DFT results

| compound | symmetry | method | result |
|---|---|---|---|
| NaMoTl2F6 | Fm-3m | r²SCAN | unit cell volume (Z = 4) 633.1 Å³ |
| ordered Sr0.75Ca0.25AuP | C2/m | r²SCAN | unit cell volume 541.4 Å³; number of atoms in the cell 24 |
| GeSi13 | R3 | r²SCAN | unit cell volume (hexagonal axes, Z = 3) 853.6 Å³; volume per atom 20.32 Å³ |
| YPt4Ga6 | P-6m2 | r²SCAN | unit cell volume 185.6 Å³; number of atoms in the cell 11 |
| In7N3As3Sb | Imm2 | GGA-PBEsol | unit cell volume 636.3 Å³; number of atoms in the cell 28 |
| Ba2LaFeO6 | Fm-3m | PET-OMat-S (machine-learned potential) | unit cell volume (Z = 4) 613.8 Å³ |
| Cs3AgO | P6_3/mmc | MACE-MPA-0 (machine-learned potential) | unit cell volume (10 atoms) 417.4 Å³; volume per atom 41.74 Å³ |
| CdZn3Te4 | Pm | PET-OMAD-S (machine-learned potential) | unit cell volume 236.0 Å³; number of formula units Z 1; volume per atom 29.50 Å³ |
| RbBaPt4 | Cmmm | r²SCAN | unit cell volume (12 atoms) 282.2 Å³ |
| Zn7Ga | Fm-3m | r²SCAN | unit cell volume 470.7 Å³; number of formula units Z 4; volume per atom 14.71 Å³ |
| NiSnSb | Pmn2_1 | LDA | unit cell volume 119.7 Å³; number of atoms in the cell 6 |
| KYCuBr6 | C2 | r2SCAN+rVV10 | unit cell volume (18 atoms) 585.0 Å³; volume per atom 32.50 Å³ |